Compound & Symmetry & Case & Theory & Remark & Enthalpy of formation [eV per atom] & lab value \\
\hline
Ca3Hf3N8W & R-3m, #166 & - & r²SCAN & - & -1.52 & - \\
Ga2LiMnNi4 & Pmmm, #47 & - & r²SCAN & - & -0.26 & - \\
Ag2CrCs2Te4 & C2/m, #12 & - & HSE06 & - & -0.61 & - \\
MnSn2F6 & P-3m1 & - & r2SCAN+U+rVV10 & - & -2.52 & - \\
HfSiY2 & I4/mcm, #140 & - & r²SCAN & - & -0.39 & - \\
ScIn(BO3)2 & R-3 & - & r²SCAN & - & -2.78 & - \\
Au3Sn & Pmmn, #59 & - & PET-OMAD-S (machine-learned potential) & - & -0.08 & - \\
BiKSe2 & R3m, #160 & - & PBEsol & - & -0.77 & - \\
Mo2RuTi2 & I4/mmm, #139 & - & rSCAN & doubtful: it includes the strain energy of another functional's geometry & -0.46 & - \\
Li2Ti2VN5 & Cc & - & r²SCAN & - & -1.34 & - \\
BeHgS4Zn2 & R3m, #160 & - & LDA & - & -0.74 & - \\
Mg0.109Hg0.891S & F-43m, #216 & randomly substituted solid solution & r2SCAN+rVV10 & - & -0.35 & - \\
AgBiGeTe3 & P21/m, #11 & - & r2SCAN+rVV10 & - & -0.07 & - \\
Ni6SiSn & P4/mmm, #123 & - & r²SCAN & - & -0.27 & - \\
rhombohedral bismuth triiodide & - & - & rev-vdW-DF2 & - & -0.45 & formation enthalpy -151 kJ/mol (298 K) \\
vanadium dioxide (VO2) & I41/amd, #141 & - & HSE06 & doubtful: it includes the strain energy of another functional's geometry & -2.57 & V2O4 (P21/c): formation enthalpy -342 kcal/mol (298 K) \\
CN3Ti4 & Pm-3m, #221 & - & r²SCAN & - & -1.73 & - \\
CdCu4MgP4 & C2/m, #12 & - & PBEsol & - & -0.10 & - \\
Se6TiVZr & Cm, #8 & - & HSE06+D3(BJ) & - & -1.18 & - \\
HfPt2 & I4/mmm & - & r2SCAN+SOC & - & -1.07 & - \\
FeF4 & I41/amd & - & r2SCAN+U & - & -2.11 & - \\
CCo2NiSc & P4/mmm, #123 & - & r²SCAN & - & -0.20 & - \\
aluminum arsenate (AlAsO4) & Cmmm, #65 & - & r²SCAN & - & -2.16 & AlAsO4 (P3121): formation enthalpy -1431.1 kJ/mol (298.15 K) \\
PSr & P-62m, #189 & - & r2SCAN+rVV10 & - & -1.26 & - \\
Mg3ScN3 & Pmma & - & r²SCAN & - & -1.14 & - \\
Fe3Si2V & P-3m1, #164 & - & r²SCAN & - & -0.32 & - \\
Ir12Mn3Ru & P4/mmm, #123 & - & r²SCAN & - & -0.19 & - \\
Ge2LaMgNi2 & P-3m1, #164 & - & r²SCAN & - & -0.61 & - \\
CuNi & Pm-3m, #221 & - & optB88-vdW & - & 0.08 & - \\
CuAgZnIn & F-43m & - & PET-OMAD-S (machine-learned potential) & - & 0.04 & - \\
MgZn2Hg2Te5 & Cm & - & PET-OMat-S (machine-learned potential) & - & -0.42 & - \\
mercury chromium sulfide (HgCr2S4) & Fd-3m, #227 & - & SCAN & - & -0.87 & - \\